| crystal | symmetry | theory | result |
|---|---|---|---|
| rhombohedral Pb4Zn3Se7 | R3m | PET-OMat-S (machine-learned potential) | cell volume (hexagonal axes, Z = 3) 1145 Å³; volume per atom 27.25 Å³ |
| tetragonal Ca7MgZn2 | I4/mmm | r2SCAN meta-GGA | cell volume 683.2 Å³; number of atoms in the cell 20 |
| cubic lead metasilicate | Pm-3m | r2SCAN+D3(BJ) | cell volume 50.05 Å³; number of atoms in the cell 5 |
| trigonal Mn4FeAl2O | P-3m1 | DFT (PBEsol) | cell volume (8 atoms) 88.08 Å³ |
| Co31Pt9Cu6Ge2 | P3m1 | r2SCAN meta-GGA | cell volume (48 atoms) 573.1 Å³ |
| ZrSn2S6 | P-31m | PET-OMAD-S+D3(BJ) (machine-learned potential) | cell volume (Z = 1) 190.4 Å³ |
| CeAgAl3 | I4mm | r2SCAN meta-GGA | cell volume (Z = 2) 205.9 Å³ |
| SiO2 | C2221 | Vashishta (force field) | cell volume (24 atoms) 344.9 Å³ |